First-principles data

DFT-PBEsol predicts that Cs2TlAlCl6 (cesium thallium aluminum chloride) (Fm-3m, cubic) has a unit cell volume (40 atoms) of 1208 Å³. PET-OMat-S (machine-learned potential) predicts that ordered In0.25Al0.75P (Pmm2, orthorhombic) has a unit cell volume (8 atoms) of 176.8 Å³ and a volume per atom of 22.10 Å³. r2SCAN+rVV10 gives C7H9ClN4O4S (P-1, triclinic) a cell volume of 522.6 Å³ and a number of formula units Z of 2. MACE-MPA-0 (machine-learned potential) predicts that MoMn2AlB4 (molybdenum manganese aluminum boride) (Pmmm, orthorhombic) has a unit cell volume of 72.59 Å³, a number of formula units Z of 1 and a volume per atom of 9.074 Å³. DFT-PBEsol predicts that Mg2MnB6 (magnesium manganese boride) (C2/m, monoclinic) has a cell volume (18 atoms) of 156.9 Å³ and a volume per atom of 8.716 Å³. DFT-r2SCAN predicts that intermetallic Tl2InBi3 (P4/mmm, tetragonal) has a conventional cell volume of 189.0 Å³ and a number of atoms in the cell of 6. DFT-r2SCAN gives Zn2SiO4 (I-4) a cell volume of 169.5 Å³, a number of atoms in the cell of 14 and a volume per atom of 12.11 Å³. DFT-r2SCAN gives Al5InAs6 (aluminum indium arsenide) (P31m, trigonal) a unit cell volume (12 atoms) of 284.4 Å³. DFT-PBEsol predicts that Ca3N (calcium nitride) (P-3m1, trigonal) has a unit cell volume of 107.6 Å³ and a number of atoms in the cell of 4. HSE06+D3 gives Cd2GeS4 (I-42m) a unit cell volume (14 atoms) of 337.8 Å³. DFT-PBEsol predicts that Mg3CaPAsI2 (Pm, monoclinic) has a conventional cell volume of 202.8 Å³ and a number of formula units Z of 1. WC gives SrMg6Al2 (P4/mmm) a conventional cell volume of 216.5 Å³ and a number of formula units Z of 1. DFT-PBEsol gives HfO2 (hafnium oxide) (P3221, trigonal) a volume of the conventional unit cell (9 atoms) of 218.4 Å³. DFT-PBEsol gives Al4PN2Sb (Pmm2, orthorhombic) a cell volume V (8 atoms) of 129.0 Å³ and a volume per atom of 16.13 Å³. DFT-HSE06 gives ordered CsKTe0.25Se0.75 (I4mm, tetragonal) a volume of the conventional unit cell (24 atoms) of 1018 Å³. DFT-r2SCAN predicts that intermetallic HfGa2Al (P4/mmm, tetragonal) has a unit-cell volume (Z = 1) of 66.84 Å³. vdW-DF2 predicts that Al2NP (P3m1, trigonal) has a volume of the unit cell of 127.0 Å³ and a number of atoms in the cell of 8. DFT-r2SCAN predicts that CaAlCmO4 (I4mm, tetragonal) has a unit cell volume of 162.8 Å³ and a number of atoms in the cell of 14. DFT-r2SCAN predicts that PtAuO2 (platinum gold oxide) (P2/m, monoclinic) has a unit cell volume of 113.3 Å³, a number of atoms in the cell of 8 and a volume per atom of 14.16 Å³. DFT-r2SCAN gives La3Co2Ga3O12 (Ia-3d) a unit cell volume (Z = 8) of 1968 Å³. DFT-r2SCAN gives AgGeF5 (C2/c) a unit-cell volume (28 atoms) of 416.1 Å³. DFT-r2SCAN predicts that intermetallic YCoAl2 (Cmcm, orthorhombic) has a cell volume V of 282.4 Å³, a number of formula units Z of 4 and a volume per atom of 17.65 Å³. DFT (LDA) predicts that YAlN2 (yttrium aluminum nitride) (C2/m, monoclinic) has a conventional cell volume (16 atoms) of 214.0 Å³ and a volume per atom of 13.37 Å³. DFT-r2SCAN predicts that CrTaO4 (I41md) has a volume of the unit cell of 260.6 Å³, a number of formula units Z of 4 and a volume per atom of 10.86 Å³.